Q: What does DFT (r2SCAN) give for Nb4ZnGaC2 (space group P-6m2)?
A: The unscreened intraband plasma energy is 3.31 eV, the smallest principal Drude plasma energy ħω_p is 1.88 eV, the lowest plasmon energy is 18.64 eV, the solar-weighted absorptance of an optically thick sample is 46 %, the light transmittance τ_v of a 10 nm layer is 27 % and the width of the hyperbolic region is 0.00 eV.

Task: estimate the DFT (r2SCAN) result for Mo10PSi5 (space group I422).
Answer: unscreened intraband plasma energy 3.47 eV, lowest plasmon energy 22.40 eV, solar-weighted absorptance of an optically thick sample 38 %, light transmittance τ_v of a 10 nm layer 19 %, width of the hyperbolic region 0.00 eV and mean imaginary part of the interband dielectric function from 800 to 2500 nm 61

Task: estimate the DFT (r2SCAN) result for C2NbTi (space group P4/mmm).
Answer: unscreened intraband plasma energy 6.07 eV, smallest principal Drude plasma energy ħω_p 6.02 eV, lowest plasmon energy 23.05 eV, solar-weighted absorptance of an optically thick sample 48 %, light transmittance τ_v of a 10 nm layer 40 % and width of the hyperbolic region 0.00 eV

Q: What does DFT (r2SCAN) give for PtInGe (space group C2/m)?
A: The unscreened intraband plasma energy is 5.58 eV, the smallest principal Drude plasma energy ħω_p is 4.56 eV, the lowest plasmon energy is 14.58 eV, the localized surface plasmon resonance quality factor −ε_1/ε_2 at 633 nm is 0.07, the solar-weighted absorptance of an optically thick sample is 40 % and the light transmittance τ_v of a 10 nm layer is 22 %.

Q: What does DFT (r2SCAN) give for AuPd2Sr6 (space group P-31m)?
A: The unscreened intraband plasma energy is 2.12 eV, the smallest principal Drude plasma energy ħω_p is 1.88 eV, the lowest plasmon energy is 9.27 eV, the localized surface plasmon resonance quality factor −ε_1/ε_2 at 633 nm is 0.91, the solar-weighted absorptance of an optically thick sample is 40 % and the light transmittance τ_v of a 10 nm layer is 51 %.

Q: What does DFT (r2SCAN) give for Au3Cu2Ga (space group Cmmm)?
A: The unscreened intraband plasma energy is 8.03 eV, the smallest principal Drude plasma energy ħω_p is 7.87 eV, the localized surface plasmon resonance quality factor −ε_1/ε_2 at 633 nm is 2.2, the solar-weighted absorptance of an optically thick sample is 21 %, the light transmittance τ_v of a 10 nm layer is 44 % and the width of the hyperbolic region is 0.00 eV.

Task: estimate the DFT (r2SCAN) result for Au2CuGa (space group P4/mmm).
Answer: unscreened intraband plasma energy 8.16 eV, smallest principal Drude plasma energy ħω_p 7.97 eV, lowest plasmon energy 12.13 eV, localized surface plasmon resonance quality factor −ε_1/ε_2 at 633 nm 1.0, solar-weighted absorptance of an optically thick sample 25 % and light transmittance τ_v of a 10 nm layer 31 %

Q: What does DFT (r2SCAN) give for PSb2Zr6 (space group P-62m)?
A: The unscreened intraband plasma energy is 2.31 eV, the smallest principal Drude plasma energy ħω_p is 2.22 eV, the lowest plasmon energy is 17.63 eV, the localized surface plasmon resonance quality factor −ε_1/ε_2 at 633 nm is 0.16, the solar-weighted absorptance of an optically thick sample is 44 % and the light transmittance τ_v of a 10 nm layer is 25 %.